α-K2Hg3Sn2S8 by r2SCAN+rVV10 -> E_f -0.66 eV atom⁻¹
PuCm6O12 (R-3) by r²SCAN -> E_f -3.42 eV atom⁻¹
ReGaGe (I4mm) by r²SCAN -> E_f -0.04 eV atom⁻¹
FeIr2Al4 (I4/mmm) by r²SCAN -> E_f -0.65 eV atom⁻¹